Calculated properties

compound & symmetry & case & functional & remark & result \\
\hline
Ag$_{2}$PtY$_{5}$ & Pbam & - & r²SCAN & - & Y 4d contribution to N(E$_{F}$) in states per eV per Y atom 1.11; Pt 5d contribution to N(E$_{F}$) in states per eV per Pt atom 0.11; Ag 4d contribution to N(E$_{F}$) in states per eV per Ag atom 0.071 \\
RhMg$_{3}$Y & P2$_{1}$/m & - & r²SCAN & - & density 4.03 g/cm3; signed distance to the hull of all other phases (positive above) 20 meV per atom; E$_{coh}$ 3.32 eV per atom; density of states at the Fermi level 0.43 per eV per atom \\
ErBi2O4I & P4/mmm & - & r²SCAN & - & Fröhlich α (electrons) 1.21; stabilisation energy of the electron polaron 50 meV; electron-polaron mass m$_{pol}$ 0.29 mₑ; averaged LO-phonon energy E$_{LO}$ 42 meV \\
NiAl (110)/TiS$_{3}$ (001) interface & - & - & r²SCAN+rVV10 & this method failed a lab check: work of separation & interfacial work of separation 1.07 J/m2 \\
C$_{20}$H$_{18}$CoN$_{6}$O$_{10}$ & P-1 & - & r²SCAN+rVV10 & - & effective mass of electrons 9.70 mₑ \\
C$_{7}$H$_{14}$CuN$_{4}$S$_{2}$ & P2$_{1}$ & - & r²SCAN+rVV10 & - & mean Bader charge on copper atoms 1.11 e; mean Bader charge on carbon atoms 0.32 e; mean Bader charge on nitrogen atoms -1.25 e; mean Bader charge on hydrogen atoms 0.10 e; mean Bader charge on sulfur atoms 0.17 e \\
silver metasilicate & P2$_{1}$2$_{1}$2$_{1}$ & point defect Ag$_\text{i}$ & HSE06 & - & E(0/+) - E$_{VBM}$ 1.93 eV; E$_{CBM}$ - E(0/+) 0.09 eV \\
Ca2Zr3O8 & P-1 & (122) surface & r²SCAN & - & adsorption energy of the undissociated H$_{2}$ molecule with the r²SCAN meta-GGA -0.15 eV \\
Ga$_{3}$Zn$_{2}$Ca$_{2}$ & C2/m & - & r²SCAN & - & color coordinate L* 83; a* value -1; colour coordinate b* 1; CIELAB chroma C* 2 \\
NiW$_{3}$P$_{6}$O$_{24}$ & P1 & - & r²SCAN+U & - & effective density of states in the valence band at 300 K 5e+20 per cm³; ΔE to next VB (same spin) 0.27 eV; separation of the valence-band edges of the two spin channels 1.12 eV \\
Im-3m Mo(110) on Fm-3m ZrO2(111) & - & - & r²SCAN+rVV10 & this method failed a lab check: work of separation & interfacial work of separation 1.76 J/m2 \\
InGaAl8As4Sb6 & Pm & - & r²SCAN & - & calculated E$_{g}$ 0.37 eV \\
K2PtCl6(111) deposited on cubic HfO2(111) & - & - & r²SCAN+rVV10 & - & interfacial work of separation 0.40 J/m2; minimum interfacial distance 3.03 Å; interface dipole potential step ΔV -0.76 eV \\
VZrTiTe$_{6}$ & Cm & on the lattice of HfZrVTe6 & HSE06 & - & electronic DOS in a window of about ±0.2 eV centered on the Fermi energy 0.193 states/eV per atom; near-E$_{F}$ spin polarization 7.79 %; max. atomic spin moment m$_{s}$ 2.004 Bohr magnetons \\
VMoNi8 & P4/m & - & AM05 & doubtful: it includes the strain energy of another functional's geometry & formation energy per atom -0.15 eV per atom \\
Hg$_{2}$MgSe$_{2}$S & Cmc2$_{1}$ & - & HSE06+SOC & - & intrinsic σ/τ at 900 K 0.0029 ×10¹⁸ per Ω m s \\
CdZn2Te3 & Cc & - & r²SCAN and r²SCAN+rVV10 & signs depend on the cell's orientation & Pockels coefficient r$_{33}$ -4.84 pm/V; Pockels coefficient r$_{11}$ 3.46 pm/V; Pockels coefficient r$_{62}$ -3.45 pm/V; Pockels coefficient r$_{21}$ -3.45 pm/V; Pockels coefficient r$_{23}$ 2.48 pm/V; Pockels coefficient r$_{42}$ 2.45 pm/V \\
Ag$_{2}$CoSc$_{8}$ & C2/m & - & r²SCAN & - & Sc 3d contribution to N(E$_{F}$) in states per eV per Sc atom 0.61; Co 3d contribution to N(E$_{F}$) in states per eV per Co atom 0.29; Ag 4d contribution to N(E$_{F}$) in states per eV per Ag atom 0.047 \\
Ca2Pd3Sb4 & I4/mmm & - & r²SCAN & - & magnetization M 0.00 μB per atom \\
CsVS2 & C2/c & - & PET-OMat-S (machine-learned potential) & - & bulk modulus 15 GPa \\
Pt$_{2}$MoMg & P4/mmm & - & r²SCAN & - & ratio of absorption cross-section to particle volume for a small sphere suspended in water at wavelengths of 400 to 700 nm 13 μm²/μm³; ratio of absorption cross-section to particle volume for a small sphere suspended in water at wavelengths of 700 to 1350 nm 3.7 μm²/μm³ \\
KTl2NbSe4 & I-42m & - & r²SCAN & - & atomic volume 31.8 A^3/atom \\
Mo$_{2}$NbO$_{3}$ & P4/mmm & - & PBEsol & - & density 7.92 g/cm3; signed distance to the hull of all other phases (positive above) 219 meV per atom; density of states at the Fermi level 0.82 per eV per atom \\
GaAlB2As4 & Pm & - & DD-r²SCANH & - & calculated E$_{g}$ 1.17 eV \\
Ti$_{2}$MnZnO$_{6}$ & R3 & - & HSE06 & - & E (HSE06) 172 GPa; shear modulus G 63.9 GPa; bulk modulus K at the HSE06 level 182 GPa \\
AlGa$_{2}$RhSc$_{3}$Ge$_{2}$ & Amm2 & - & r²SCAN & - & (ρλ)_max (worst transport axis) 33.9 ×10⁻¹⁶ Ω m² \\
LiMn2O2(SO4)2 & P1 & - & r²SCAN+U shifted to the HSE06 gap & - & absorption threshold for vertical transitions at α = 10 μm⁻¹ 1.65 eV \\
R-3c Ni3C(01-12) on P41212 TeO2(101) & - & - & r²SCAN+rVV10 with HSE06 band edges & this method failed a lab check: a barrier's change between two metals on one substrate & electron Schottky barrier 2.13 eV; hole Schottky barrier 2.00 eV \\
Fe$_{3}$CrSb$_{4}$(10-10) surface & P-3m1 & 3.4 Å film & PBEsol+SOC & - & electronic DOS in a window of about ±0.2 eV centered on the Fermi energy 0.872 states/eV per atom; max. atomic spin moment m$_{s}$ 3.475 Bohr magnetons; largest magnitude of the atomic orbital moment μ$_{L}$ 0.093 Bohr magnetons \\
DyZrSn & P4/nmm & (001) surface & r²SCAN & - & work function Φ 3.06 eV \\
PdAg$_{2}$Se$_{2}$ & Cmc2$_{1}$ & - & r²SCAN & - & atomic volume 20.6 A^3/atom \\
Sc4HfN4 & I4/m & - & r²SCAN & - & formation energy per atom -1.90 eV per atom \\